First-principles data

DFT (r2SCAN) run on C3Nb2Ta2 (C2/m, no. 12) finished: resistivity × MFP, worst axis = 16.9 ×10⁻¹⁶ Ω m²
DFT (r2SCAN) run on Zr3Ni2Rh2As4 (Pm) finished: resistivity × MFP, worst axis = 45.8 ×10⁻¹⁶ Ω m²